DFT results

compound  symmetry  system  expt.  functional  result
TiCo$_5$  F$\bar{4}$3m, No. 216  -  -  PBEsol+DMFT  Sommerfeld constant 89.28 mJ/(mol K²)
FeSi  P21/c  -0.8% uniaxial strain along [100]  FeSi (cubic, P213): Sommerfeld coefficient = 5.1 mJ/(mol K²) (linear term below 0.1 K, from defect-induced carriers)  PBEsol+DMFT  Sommerfeld constant 9.876 mJ/(mol K²)
Ba2TiIrO6  Fm-3m  -  -  DFT-r2SCAN  E above hull 10 meV/atom; cohesive energy (E$_{coh}$) 5.92 eV per atom; DOS at E$_F$ 0.32 per eV per atom; bare Sommerfeld coefficient 7.4 mJ/(mol K²); density 7.91 g/cm³; heat of formation with spin-orbit effects included -2.643 eV per atom
Sr4AgIn12  Im-3m  -  -  DFT-r2SCAN  E above hull 66 meV/atom; cohesive energy (E$_{coh}$) 2.68 eV per atom; DOS at E$_F$ 0.48 per eV per atom; bare Sommerfeld coefficient 19.2 mJ/(mol K²); density 6.50 g/cm³
VCu$_2$  Cmcm, No. 63  -  -  PBEsol+DMFT  Sommerfeld constant 16.338 mJ/(mol K²)
C15 Laves phase CeRh$_2$  -  -  Sommerfeld coefficient = 26.01 mJ/(mol K²) (MgCu2 type, low-temperature linear term)  DFT-r2SCAN  E above hull 19 meV/atom; cohesive energy (E$_{coh}$) 5.70 eV per atom; DOS at E$_F$ 1.24 per eV per atom; bare Sommerfeld coefficient 8.73 mJ/(mol K²); density 10.64 g/cm³
Sr$_2$CuAg$_3$Sn$_4$  P$\bar{4}$m2, No. 115  -  -  DFT-r2SCAN  E above hull 39 meV/atom; cohesive energy (E$_{coh}$) 3.25 eV per atom; DOS at E$_F$ 0.39 per eV per atom; bare Sommerfeld coefficient 9.2 mJ/(mol K²); density 6.95 g/cm³; heat of formation with spin-orbit effects included -0.341 eV per atom
CsCl-type iron monoaluminide (FeAl)  -  +3% shear deformation between [001] and [110]  -  PBEsol+DMFT  Sommerfeld constant 11.232 mJ/(mol K²)
Mg$_8$Sb  I4/mmm, No. 139  -  -  DFT-r2SCAN  E above hull 90 meV/atom; cohesive energy (E$_{coh}$) 1.86 eV per atom; DOS at E$_F$ 0.40 per eV per atom; bare Sommerfeld coefficient 8.55 mJ/(mol K²); density 2.57 g/cm³; heat of formation with spin-orbit effects included -0.053 eV per atom
ZrNbTi2Ge2  I4mm  -  -  PBEsol+DMFT  Sommerfeld constant 16.248 mJ/(mol K²)
Pm3Pd20P6  Fm-3m  -  -  r2SCAN, harmonic, at constant volume  constant-volume heat capacity at 298 K (r2SCAN, harmonic approximation) 684 J/(mol K)
Co$_2$NiGa$_3$  P$\bar{3}$m1, No. 164  -  -  DFT-r2SCAN  E above hull 23 meV/atom; cohesive energy (E$_{coh}$) 4.02 eV per atom; DOS at E$_F$ 0.26 per eV per atom; bare Sommerfeld coefficient 3.72 mJ/(mol K²); density 8.98 g/cm³
ZnSnSb2  P-4m2  -  ZnSnSb2 (phase not stated): density = 5.67 g/cm³ (298 K, X-ray)  r2SCAN+rVV10  E above hull 0.0 meV/atom; cohesive energy (E$_{coh}$) 2.76 eV per atom; DOS at E$_F$ 0.02 per eV per atom; bare Sommerfeld coefficient 0.20 mJ/(mol K²); density 5.72 g/cm³; heat of formation with spin-orbit effects included -0.079 eV per atom
YWN3  P21/m  -  -  DFT-r2SCAN  phonon entropy S$_{ph}$(50 K) 7.5 J/(mol K); phonon entropy S$_{ph}$(100 K) 26.5 J/(mol K); phonon entropy S$_{ph}$(200 K) 65.5 J/(mol K); phonon entropy S$_{ph}$(298 K) 98.0 J/(mol K); phonon entropy S$_{ph}$(600 K) 170.5 J/(mol K); phonon entropy S$_{ph}$(1000 K) 230.5 J/(mol K)
Sr$_2$NiCu$_3$  Fmmm, No. 69  -  -  DFT-r2SCAN  E above hull 70 meV/atom; cohesive energy (E$_{coh}$) 3.31 eV per atom; DOS at E$_F$ 0.42 per eV per atom; bare Sommerfeld coefficient 5.88 mJ/(mol K²); density 5.49 g/cm³
Mg14NiCoO16  Pmmm  -  -  r2SCAN+U  phonon entropy S$_{ph}$(50 K) 6 J/(mol K); phonon entropy S$_{ph}$(100 K) 48 J/(mol K); phonon entropy S$_{ph}$(200 K) 243 J/(mol K); phonon entropy S$_{ph}$(298 K) 451 J/(mol K); phonon entropy S$_{ph}$(600 K) 928 J/(mol K); phonon entropy S$_{ph}$(1000 K) 1315 J/(mol K)
Sr$_4$PdPt$_3$  Pmm2, No. 25  -  -  DFT-r2SCAN  E above hull 21 meV/atom; cohesive energy (E$_{coh}$) 4.35 eV per atom; DOS at E$_F$ 0.15 per eV per atom; bare Sommerfeld coefficient 2.80 mJ/(mol K²); density 8.15 g/cm³; heat of formation with spin-orbit effects included -0.761 eV per atom
chalcopyrite silver aluminum sulfide (AgAlS2)  I$\bar{4}$2d, No. 122  -  -  DFT-r2SCAN  phonon entropy S$_{ph}$(50 K) 20.8 J/(mol K); phonon entropy S$_{ph}$(100 K) 47.6 J/(mol K); phonon entropy S$_{ph}$(200 K) 92.0 J/(mol K); phonon entropy S$_{ph}$(298 K) 124.8 J/(mol K); phonon entropy S$_{ph}$(600 K) 189.6 J/(mol K); phonon entropy S$_{ph}$(1000 K) 239.6 J/(mol K)
Sr$_3$AuSn$_3$  C2/m, No. 12  -  -  DFT-r2SCAN  E above hull 12 meV/atom; cohesive energy (E$_{coh}$) 3.45 eV per atom; DOS at E$_F$ 0.28 per eV per atom; bare Sommerfeld coefficient 4.55 mJ/(mol K²); density 6.21 g/cm³; heat of formation with spin-orbit effects included -0.797 eV per atom
LuFe$_6$Ge$_6$  P6/mmm, No. 191  -  -  DFT-r2SCAN  E above hull 0.0 meV/atom; cohesive energy (E$_{coh}$) 4.48 eV per atom; DOS at E$_F$ 0.39 per eV per atom; bare Sommerfeld coefficient 11.8 mJ/(mol K²); density 8.59 g/cm³
CaAu2  Imma  -  -  DFT-r2SCAN  phonon entropy S$_{ph}$(50 K) 31.5 J/(mol K); phonon entropy S$_{ph}$(100 K) 67.5 J/(mol K); phonon entropy S$_{ph}$(200 K) 114.0 J/(mol K); phonon entropy S$_{ph}$(298 K) 142.8 J/(mol K); phonon entropy S$_{ph}$(600 K) 194.7 J/(mol K); phonon entropy S$_{ph}$(1000 K) 232.8 J/(mol K)
PbFe2(AsO4)2(OH)2  C2/m  -  -  r2SCAN+U  phonon entropy S$_{ph}$(50 K) 31 J/(mol K); phonon entropy S$_{ph}$(100 K) 94 J/(mol K); phonon entropy S$_{ph}$(200 K) 218 J/(mol K); phonon entropy S$_{ph}$(298 K) 323 J/(mol K); phonon entropy S$_{ph}$(600 K) 556 J/(mol K); phonon entropy S$_{ph}$(1000 K) 751 J/(mol K)
BaRh$_3$BAs  Cmcm, No. 63  -  -  DFT-r2SCAN  E above hull 82 meV/atom; cohesive energy (E$_{coh}$) 5.16 eV per atom; DOS at E$_F$ 0.26 per eV per atom; bare Sommerfeld coefficient 3.66 mJ/(mol K²); density 8.26 g/cm³
CuPt-ordered In2AsSb  R3m  -  -  DFT-r2SCAN  lowest optical phonon frequency at Γ (imaginary shown as negative) 38.07 cm^-1; average linear thermal expansion coefficient at 300 K 6.238 10⁻⁶/K; linear thermal expansion coefficient perpendicular to the c axis at 300 K 6.331 10⁻⁶/K; α$_c$ at 300 K 6.051 10⁻⁶/K; Grüneisen coefficient at a temperature of 300 K 0.732; heat capacity at constant pressure (300 K) 96.36 J/(mol K)